Calculated properties

MnNiRh2 (I-4m2, tetragonal); r²SCAN; worst-axis resistivity scaling figure of merit ρ_0 × λ 20.0 ×10⁻¹⁶ Ω m²